Hf2Ge (I4/mcm, #140), +1% uniaxial strain along [110]
functional: PET-MAD-S 1.6 (machine-learned potential)
wavenumber of the lowest-lying optical phonon at the Brillouin zone centre (negative if imaginary): 82.35 cm^-1

Ba7Al13 (P-3m1, #164)
functional: r2SCAN
CIE 1976 lightness: 79
a*: -2
color parameter b*: -1
C* value in CIELAB color space: 2

TiNiZnIn (F-43m, #216)
functional: PBEsol
mean density of states in a window of roughly ±0.2 eV centred on EF: 0.528 states/eV per atom
average band velocity magnitude at EF: 3.834 10⁵ m/s
Voigt–Reuss–Hill shear modulus: 39.75 GPa
VRH-averaged elastic modulus E: 108.6 GPa
elastic constant C11: 158.1 GPa
elastic constant C12: 124.5 GPa

ε-zinc hydroxide, Al_Zn
functional: a hydrogen-like model (on r²SCAN's band mass)
remark: a hydrogen-like estimate
EC − ED (HSE06): 0.23 eV
deepest defect level from the nearest band edge (HSE06): 0.23 eV

La2SeF2Cl2 (R-3m)
functional: rev-vdW-DF2
calculated minimum direct band gap: 2.678 eV

I4/mcm Mo2B(001) on Cmc21 BaMgF4(010)
functional: r²SCAN+rVV10
remark: this method failed a lab check: work of separation
W_sep: 0.65 J/m²

Cu2Cd0.5Mn0.5SiSe4 (Pmn2_1, #31), random-alloy phase
functional: r2SCAN
V/N: 22.0 Å³ per atom

ZnGa3Al (P-1, #2)
functional: r2SCAN
imaginary dielectric function ε2 (interband only) at 0.5 eV: 170
imaginary dielectric function ε2 (interband only) at 0.75 eV: 82
imaginary dielectric function ε2 (interband only) at 1 eV: 55
imaginary dielectric function ε2 (interband only) at 1.25 eV: 46
imaginary dielectric function ε2 (interband only) at 1.5 eV: 45
imaginary dielectric function ε2 (interband only) at 2 eV: 36

K4BiF (Cmcm, #63)
functional: r²SCAN+rVV10
number of electrons in occupied 3p states per K atom: 6.0
mean energy of the filled potassium 3p states measured from the valence band edge: -15.01 eV
number of electrons in occupied 6s states per Bi atom: 1.8
mean energy of the filled bismuth 6s states measured from the valence band edge: -9.13 eV
number of electrons in occupied 6p states per Bi atom: 4.7
mean energy of the filled bismuth 6p states measured from the valence band edge: -0.55 eV

In2SnO5 (Cmcm, #63), N_O, site 4c at 0 0.75 0.25
functional: HSE06
(+/0) donor level above the valence band: 1.07 eV
(+/0) donor level below the conduction band: 1.85 eV
(0/−) acceptor level above the valence band: 1.58 eV
(0/−) acceptor level below the conduction band: 1.34 eV

Na3Cr2P3S12 (P2_1/c, #14)
functional: r2SCAN
T_MFA: 56 K
paramagnetic Curie–Weiss temperature: 24 K
magnon bandwidth W: 16 meV
maximum spin-wave velocity: 3.4 km s⁻¹

Ag5CoF8 (I-4, #82)
functional: HSE06
calculated bandgap energy: 1.44 eV

CaZnPF (P4/nmm, #129), at 600 K
functional: r2SCAN
lattice thermal conductivity κL in the a direction: 2.9 W/(m·K)
lattice thermal conductivity along the b axis: 2.9 W/(m·K)
c-axis phonon thermal conductivity kph: 1.6 W/(m·K)

Li5AgS4 (C2/m, #12)
functional: HSE06+BSE
optical transition energy (median): 2.288 eV

NaFeBr4 (P-42c, #112)
functional: HSE06
calculated bandgap energy: 3.16 eV

Sr3CaCu (P2_1/m, #11)
functional: r2SCAN
E_f: 0.02 eV/atom

NbPt2 (Immm), -1.6% biaxial strain in the (001) plane
functional: r2SCAN
maximum first-shell Nb–neighbour separation r_max: 2.906 angstrom
lattice strain Δd/d0 of the (001) planes: 1.395 %

Rb2Ce2S5 (Cmce, #64)
functional: r²SCAN+rVV10
distance to the convex hull: 34 meV/atom
crystal binding energy relative to isolated atoms: 4.75 eV/atom
volumetric mass density: 4.29 g cm⁻³

BaZr4(PO4)6 (R-3, #148), electrons as charge carriers
functional: HSE06 + spin-orbit coupling
remark: The electrons are so heavy that they may hop rather than move in bands, which the calculation assumes
thermopower at 900 K for a doping level of 1e+18 cm⁻³: -786 μV/K
thermopower at 900 K for a doping level of 1e+19 cm⁻³: -588 μV/K
thermopower at 900 K for a doping level of 1e+20 cm⁻³: -389 μV/K
thermopower at 900 K for a doping level of 1e+21 cm⁻³: -191 μV/K

Sr2ScGaS5 (Cmc2_1, #36), Mg_Sc
functional: r²SCAN with HSE06 band edges
PL band width W(300 K) for electron capture by the 0 state: 0.44 eV

Cd(0001)–Si2N2O(010) (sinoite type) interface
functional: r²SCAN+rVV10
separation between the metal and substrate slabs: 2.38 angstrom

Pb5CdSe6 (C2/m)
functional: r2SCAN
remark: doubtful
me*: 0.20 m₀

Ba6ZrS8 (Fm-3m)
functional: r²SCAN+rVV10
bulk modulus K: 45 GPa

TiPtAg (I4mm, #107)
functional: PET-OMat-S (machine-learned potential)
Voigt–Reuss–Hill shear modulus: 54.21 GPa
VRH-averaged elastic modulus E: 144.0 GPa
elastic constant C11: 188.9 GPa
elastic constant C12: 156.2 GPa
elastic constant C13: 94.08 GPa
elastic constant C33: 198.5 GPa

sulvanite Cu3NbTe4 (P-43m, #215), Sb_Te, in the growth that favours it most
functional: r²SCAN+rVV10 with HSE06 band edges
midgap formation energy: 0.88 eV

LaZr2Ir2 (I4/mmm, #139), at 3 GPa
functional: HSE06
wavenumber of the lowest-lying optical phonon at the Brillouin zone centre (negative if imaginary): 79.57 cm^-1

non-crystalline In0.1429Ga0.1429Zn0.1429O0.5714, hydrogen substitutional on oxygen, mean over sites, Fermi level at the valence band's top, against H2 molecules and O2 molecules
functional: r2SCAN
remark: the same calculation in HSE06 failed its lab check; a learned potential made the glass
formation energy for q = +1: 1.79 eV

BaGe3 (I4/mmm, #139)
functional: r2SCAN
ρ × λ (worst axis): 59.2 ×10⁻¹⁶ Ω m²

La3AgSn3 (C2/m)
functional: r2SCAN
Ag–Sn nearest-neighbor distance: 2.81 angstrom
Sn–Sn nearest-neighbor distance: 2.99 angstrom
La–Sn nearest-neighbor distance: 3.27 angstrom

HfTi5C3 (C2/m, #12)
functional: r2SCAN
total DOS at the Fermi energy calculated with SOC: 0.60 per eV per atom
cohesive energy including spin-orbit coupling: 6.49 eV/atom

Mn2V3O8 (C2/m, #12)
functional: r²SCAN+U
root-mean-square displacement of manganese atoms along a at 298 K: 0.077 angstrom
√⟨u_b²⟩ of Mn at 298 K: 0.086 angstrom
u_rms,∥c(Mn, 298 K): 0.085 angstrom
root-mean-square displacement of vanadium atoms along a at 298 K: 0.076 angstrom
√⟨u_b²⟩ of V at 298 K: 0.076 angstrom
u_rms,∥c(V, 298 K): 0.066 angstrom

Ag2HgO2 (P4_32_12, #96)
functional: r2SCAN
Ag-site Vzz: -19.6 ×10²¹ V/m²
EFG asymmetry (Ag): 0.11
O-site Vzz: 7.89 ×10²¹ V/m²
EFG asymmetry (O): 0.40
magnitude of the O quadrupole coupling constant: 4.88 MHz
highest pure quadrupole resonance frequency of oxygen: 1.42 MHz